Crystal; Symmetry; Functional; Result
Pt8MoHf; P-1, no. 2; vdW-DF; "cell volume V 166.1 Å³; number of formula units Z 1"
Nb2PbCaO6; Amm2, no. 38; PBEsol; cell volume V (20 atoms) 254.2 Å³
Nb2WAl; P4/mmm; PET-MAD-S 1.6 (machine-learned potential); volume of the unit cell (4 atoms) 67.48 Å³
WV3S4Te4; P-6m2; rev-vdW-DF2; volume of the unit cell (Z = 1) 248.2 Å³
Pt2RbB2; I4/mmm, no. 139; r2SCAN; unit cell volume (Z = 2) 198.2 Å³
CuCsS; Pnma, no. 62; PBE; "unit cell volume (12 atoms) 442.0 Å³; volume per atom 36.83 Å³"
NbSn2; I4/mcm; r2SCAN; cell volume V (Z = 4) 269.8 Å³
AgRbCs2F4; Immm, no. 71; vdW-DF3-opt2; "unit-cell volume 360.6 Å³; number of atoms in the cell 16; volume per atom 22.54 Å³"
Pb3Si2; R-3m; LDA; volume of the conventional unit cell (hexagonal axes, Z = 6) 883.4 Å³
Pt3Mg5; Cmmm, no. 65; PET-MAD-S 1.6 (machine-learned potential); "unit cell volume 263.8 Å³; number of atoms in the cell 16"
RbIO3; Pmn2_1, no. 31; HSE06; "unit cell volume (Z = 2) 192.2 Å³; volume per atom 19.22 Å³"
PuSb; P63/mmc; MACE-MPA-0 (machine-learned potential); "unit-cell volume (Z = 2) 126.8 Å³; volume per atom 31.69 Å³"
UAgCsSe3; Cmcm, no. 63; r2SCAN+rVV10; "unit-cell volume 721.4 Å³; number of atoms in the cell 24"
CdAg2Mg; Fm-3m, no. 225; PET-OMAD-S (machine-learned potential); "volume of the conventional unit cell 285.1 Å³; number of formula units Z 4"
Al4As3Sb; Cm; PET-OMAD-S (machine-learned potential); "cell volume 389.5 Å³; number of formula units Z 2"
Mg2LaSi2; I4/mmm, no. 139; SevenNet-l3i5 (machine-learned potential); "unit cell volume 216.6 Å³; number of formula units Z 2"
In3PAs2; Cm; PET-OMat-S (machine-learned potential); "unit cell volume 342.9 Å³; number of atoms in the cell 12; volume per atom 28.57 Å³"
Al2Co3Nb; P4/mmm, no. 123; r2SCAN+rVV10; "volume of the unit cell 72.28 Å³; number of atoms in the cell 6"
GdK3F6; P2_1/c, no. 14; revPBE; "unit cell volume 425.6 Å³; number of formula units Z 2; volume per atom 21.28 Å³"
PtAc6I10; P-1, no. 2; r2SCAN+rVV10; volume of the unit cell (17 atoms) 774.7 Å³
PtSi2C2Sn; Imm2; PBE; unit cell volume (12 atoms) 172.5 Å³
Ba2ZrTiO6; Pmm2; PET-OMat-S (machine-learned potential); "cell volume V 143.7 Å³; number of formula units Z 1; volume per atom 14.37 Å³"
AgLuSeTe; R-3m, no. 166; PET-OMat-S (machine-learned potential); unit cell volume (hexagonal axes, 24 atoms) 638.7 Å³
K2Pu3O8(TeO3)2; P-1; r2SCAN; "unit cell volume (Z = 1) 354.7 Å³; volume per atom 16.89 Å³"
GeV2S5; P-4m2, no. 115; r2SCAN+rVV10; "cell volume V 1204 Å³; number of atoms in the cell 64"
Ti2HfO6; C222, no. 21; PBE; "volume of the conventional unit cell 389.4 Å³; number of atoms in the cell 18; volume per atom 21.64 Å³"
Au8Rh; I4/mmm, no. 139; PET-OMat-S (machine-learned potential); "cell volume 314.7 Å³; number of formula units Z 2; volume per atom 17.48 Å³"
AgPdSc2; P4/mmm, no. 123; r2SCAN; unit cell volume (4 atoms) 75.52 Å³
Sn2GeSi; Pmm2, no. 25; r2SCAN+D3(BJ); "unit cell volume 110.3 Å³; number of formula units Z 1; volume per atom 27.58 Å³"
CuAg5Au6; Immm, no. 71; PET-OMAD-S (machine-learned potential); cell volume V (24 atoms) 392.4 Å³
In2CoHf5; I4/mcm, no. 140; r2SCAN; unit cell volume (32 atoms) 660.2 Å³
simple cubic As; -; RPBE; "unit cell volume 21.39 Å³; number of atoms in the cell 1"